DFT results

Formula	Symmetry	Functional	Minimum optical phonon frequency ω_min at the Γ point (imaginary modes negative) [cm^-1]
Nb₂RuCu	Fm-3m, No. 225	BEEF-vdW	60.86